First-principles data

formula, symmetry, functional, result
Mg2RuIn3, R-3m, r²SCAN+rVV10, "conventional cell volume (hexagonal axes, Z = 3) 374.3 Å³"
KCu3Se2, P-3m1, DFT-r2SCAN, conventional cell volume 152.4 Å³; number of formula units Z 1
Rb2K2BeAs2, R-3m, r²SCAN+rVV10, "conventional cell volume (hexagonal axes, 21 atoms) 752.0 Å³"
AlB2-type WB2, -, BLYP, conventional cell volume 27.59 Å³; number of atoms in the cell 3
GeSc2SeTe3, Imm2, DFT-PBE, conventional cell volume 393.4 Å³; number of atoms in the cell 14
Ba4Ru4AsP3F4, I4mm, PET-MAD-S 1.6 (machine-learned potential), conventional cell volume 634.8 Å³; number of atoms in the cell 32; volume per atom 19.84 Å³
WMoN, R3m, AM05, conventional cell volume (hexagonal axes) 106.6 Å³; number of atoms in the cell 9; volume per atom 11.85 Å³
SnSiO4, P-421m, LAK, conventional cell volume 119.1 Å³; number of formula units Z 2
ilmenite KSbO3, -, optB86b-vdW, "conventional cell volume (hexagonal axes, 30 atoms) 467.1 Å³; volume per atom 15.57 Å³"
Sr2CrRuO6, R-3, PBE+U, "conventional cell volume (hexagonal axes, Z = 3) 362.4 Å³"
W5Al, Cmmm, DFT-PBEsol, conventional cell volume 186.1 Å³; number of formula units Z 2
Cd3Hg2Te5, Imm2, PET-OMat-S+D3(BJ) (machine-learned potential), conventional cell volume 698.5 Å³; number of formula units Z 2; volume per atom 34.92 Å³
KAlSeS, Pna21, DFT-PBE, conventional cell volume 451.5 Å³; number of formula units Z 4
Y2Te3S2, Cmcm, DFT-r2SCAN, conventional cell volume 741.2 Å³; number of atoms in the cell 28
TiMo2B4, Immm, PET-OMAD-S (machine-learned potential), conventional cell volume (14 atoms) 131.4 Å³
GeBi2Te4, I-4m2, MACE-MPA-0 (machine-learned potential), conventional cell volume (14 atoms) 474.5 Å³; volume per atom 33.89 Å³